{"formula": "Mg3Ti4Al", "sg": "P4/mmm", "xc": "GGA-PBEsol", "lowest q = 0 optical phonon frequency ν_opt (minus sign if imaginary) [cm-1]": 112.2}
{"formula": "RhAu", "sg": "No. 141", "xc": "WC", "calculated energy gap [eV]": 0.00}
{"formula": "CdZn3S3Te", "sg": "No. 156", "case": "substitutional In on the Cd site (next to 1 S and 3 Te), 1 out of 6", "xc": "r²SCAN", "length of lattice vector a [Å]": 3.970, "unit-cell edge length c [Å]": 26.98, "⟨dNN⟩ (dopant site, 4-fold coordination) [Å]": 2.755, "atomic volume change ΔΩ/Ω0 [%]": 0.392}
{"formula": "HfTi4N6", "sg": "No. 63", "xc": "r²SCAN", "C44 [GPa]": 142, "C55 [GPa]": 156, "C66 [GPa]": 206}
{"formula": "GdAgS2", "sg": "P41212", "xc": "r²SCAN", "bulk modulus divided by modulus of rigidity": 2.26, "speed of longitudinal sound waves [km/s]": 3.79, "transverse acoustic velocity [km/s]": 2.00, "mean sound speed [km/s]": 2.23, "characteristic Debye temperature Θ [K]": 233, "minimum lattice thermal conductivity [W/(m·K)]": 0.53}
{"formula": "Sc6RuBi2", "sg": "No. 189", "xc": "r²SCAN", "K0 [GPa]": 74}
{"formula": "Hf3Pd2Al4", "sg": "C2/m", "xc": "r²SCAN", "orbital-resolved DOS at EF for Hf 5d (eV⁻¹ per Hf atom)": 0.99, "orbital-resolved DOS at EF for Pd 4d (eV⁻¹ per Pd atom)": 0.34, "orbital-resolved DOS at EF for Al 3p (eV⁻¹ per Al atom)": 0.25}
{"formula": "alpha-SrSiO3", "case": "interstitial Si, optimal growth conditions for forming the defect", "xc": "r2SCAN with HSE06 band edges", "remark": "further charges may be stable", "formation energy ΔEf with the Fermi level at the center of the bandgap [eV]": 2.31}